At the PBEsol level, BaSiF6 [R-3m] shows a cell volume V (hexagonal axes, 24 atoms) of 311.2 Å³.